## YB2C2 (I4/mcm, no. 140), (101)-oriented surface, t_film = 8.5 Å
TASK results
density of states N(E) averaged over approximately EF ± 0.2 eV: 0.150 states/eV per atom

## BiCu3Ca3P2 (Cmcm, no. 63), spin-paired calculation
r²SCANh results
V/N: 20.6 Å³/atom